- (100) Co1 Ge2 Y1 surface (Cmcm), 6.1 Å thick film: r2SCAN+rVV10 surface energy σ 1.67 J/m²
- 1L-SrFI/1L-BiOBr: r2SCAN+rVV10 with HSE06 band edges (remark: this method failed a lab check: barrier for holes) barrier height for holes going from the bottom layer to the top layer -0.731 eV
- La1 O6 Sb1 Sr2 (P21/c): r2SCAN meta-GGA (remark: without LO-TO splitting) ω_max(Γ) 699 cm⁻¹
- Ag1 Ba1 F6 Y1 (P-31c): r2SCAN meta-GGA E above hull 131 meV per atom, cohesive energy of the solid 5.13 eV atom⁻¹, mass density 4.27 g cm⁻³
- Ag1 Cl6 Rb2 Rh1 (Fm-3m): r2SCAN meta-GGA reciprocal of the direction-averaged inverse hole effective mass 2.685 m_e
- Os1 P4 Ru1 (P2/m), point defect Mn(Ru), 1 out of 8: r2SCAN+rVV10 total magnetic moment per cell 1 μ_B, largest on-site spin moment 1.274 μ_B
- Ba1 C2 O6 Rb2 (R-3m), element: O, hole: whole: r2SCAN, with a whole hole O K-edge energy at the first inflection point (full core hole) 533.2 eV, full-core-hole first-peak position in O 1s XAS 533.6 eV, O K-edge XANES first-peak cross section (full core hole) 1.170 Mb, position of the oxygen K-edge absorption maximum in the full core-hole (FCH) approximation 539.9 eV
- Nd2MoO4(SeO3)2 (P-1): r2SCAN shifted to the HSE06 gap (remark: 4f levels left out) photon energy hν at the 1 per micron onset of direct absorption 4.88 eV, calculated absorption onset relative to the band gap 0.36 eV, photon energy hν at the 10 per micron onset of direct absorption 5.37 eV, α at 589 nm (direct transitions only) 0.00 per μm, η_max of an ideal 0.5 μm thick solar cell (direct transitions only) 0.0 %
- YAgAl3 (I-4m2): r2SCAN meta-GGA CIELAB lightness 79, a* 0.00, CIE b* 0.00, chroma in the CIE L*a*b* colour space 0.00
- V2Pt9In (P4/mmm): r2SCAN + SOC m_L(V) with spins along the c direction 0.042 μ_B, orbital magnetic moment of vanadium with spins along the a axis 0.037 μ_B
- Pb3 Sc5 (P63/mcm): r2SCAN meta-GGA (remark: the magnetic order is undecided) net spin moment 0.06 μB per atom
- Ca5 O12 V3 (Pnma): r2SCAN+U minimum vanadium–oxygen bond distance d_min 1.69 Å, minimum calcium–oxygen bond distance d_min 2.28 Å